DFT results

| formula | symmetry | method | result |
|---|---|---|---|
| Li$_{2}$Lu$_{2}$CdTe$_{5}$ | P3m1 | DFT-HSE06 | calculated smallest direct gap 2.64 eV; ρ 6.31 g/cm3; formation energy with respect to competing phases 0 meV/atom |
| LiAuS | Cmcm | DFT-HSE06 | calculated smallest direct gap 2.77 eV |
| LuSiB$_{3}$O$_{8}$ | P2$_{1}$/c | DFT-HSE06 | calculated smallest direct gap 7.66 eV |
| ThTiN3 | Pbam | DFT-HSE06 | calculated smallest direct gap 1.26 eV |